crystal, space group, functional, remark, result
Cd₃PbS₄, Pm, r2SCAN meta-GGA, -, cell volume V 217.8 Å³; number of atoms in the cell 8
InFeO3, Pm-3m, PBE+U, doubtful, unit cell volume (Z = 1) 58.37 Å³; volume per atom 11.67 Å³
AgCu₃Y₂, P4mm, r2SCAN meta-GGA, -, volume of the conventional unit cell (6 atoms) 110.4 Å³; volume per atom 18.40 Å³
Sc3AlO6, R3, MACE-MPA-0 (machine-learned potential), -, unit-cell volume (hexagonal axes) 331.8 Å³; number of formula units Z 3; volume per atom 11.06 Å³
TiMg₃O₅, Cmcm, r2SCAN meta-GGA, -, volume of the conventional unit cell (Z = 16) 1486 Å³; volume per atom 10.32 Å³
TiCaSe₃, P6₃/mmc, r2SCAN+rVV10, -, unit-cell volume 236.8 Å³; number of formula units Z 2
Ga₂Zn₂YNa, P3̄m1, SevenNet-l3i5 (machine-learned potential), -, unit cell volume (Z = 1) 129.0 Å³
SnKS₃, P1̄, r2SCAN meta-GGA, -, cell volume (Z = 2) 279.7 Å³
Pt₂CoFe, Pmmn, r2SCAN+rVV10, -, volume of the unit cell (8 atoms) 107.5 Å³
Ru₂YB₂, I4/mmm, r2SCAN meta-GGA, -, unit cell volume (Z = 2) 147.4 Å³
Zn₅Ni, R32, N12, -, unit cell volume (hexagonal axes) 236.9 Å³; number of atoms in the cell 18
HgSrBaGe, P4/nmm, DFT (PBEsol), -, volume of the conventional unit cell 245.5 Å³; number of formula units Z 2; volume per atom 30.69 Å³
pyrochlore samarium zirconate, -, r2SCAN meta-GGA, -, volume of the conventional unit cell (Z = 8) 1199 Å³; volume per atom 13.63 Å³
yttrium hypocarbide electride, -, PBE+D3, -, "cell volume (hexagonal axes, 9 atoms) 200.6 Å³"
In₃Tm, Pm3̄m, DFT (PBEsol), -, cell volume V (Z = 1) 94.45 Å³
Al₂Cu₃Ag₂, C2/m, MACE-MPA-0 (machine-learned potential), -, unit-cell volume (14 atoms) 200.9 Å³
TlRbSe, R3m, r2SCAN meta-GGA, -, volume of the conventional unit cell (hexagonal axes) 338.5 Å³; number of formula units Z 3
CaZn7O8, P3m1, r2SCAN meta-GGA, -, unit cell volume 198.1 Å³; number of formula units Z 1
AlBNAs, P6̄m2, DFT-LDA, -, cell volume V (4 atoms) 65.42 Å³; volume per atom 16.35 Å³
NaTl2RhF6, Fm-3m, r2SCAN meta-GGA, -, unit cell volume (40 atoms) 610.8 Å³
MoNb₂Se₈, C2/m, r2SCAN meta-GGA, -, unit cell volume (Z = 2) 650.8 Å³
AlTi₅, Cmmm, DFT (PBEsol), doubtful: it relaxed to a cell whose proportions differ from the given one's by over 8%, conventional cell volume 195.3 Å³; number of atoms in the cell 12; volume per atom 16.28 Å³
HfSnO₄, Cmmm, DFT-LDA, -, conventional cell volume 143.2 Å³; number of atoms in the cell 12; volume per atom 11.94 Å³
LiSbCr₄O₈, Imm2, SevenNet-0 (machine-learned potential), doubtful, unit cell volume (Z = 2) 324.2 Å³; volume per atom 11.58 Å³